First-principles data

trigonal Zn<sub>3</sub>Hg<sub>2</sub>Cd<sub>3</sub>S<sub>8</sub> in P3m1, no. 156 (pressurized to 4.5 GPa) was studied in PBEsol, where its lowest optical phonon at the zone centre (negative if imaginary) equals 11.99 cm⁻¹.
An O monovacancy in monoclinic zirconium dioxide (crystallographic site 4e, x/a = 0.43, y/b = 0.17, z/c = 0.66) was studied in r2SCAN with HSE06 band edges (remark: further charges may be stable), where its unpaired electrons (charge +2) equals 0.00, its unpaired electrons (charge +1) equals 1 and its unpaired electrons (charge 0) equals 0.00.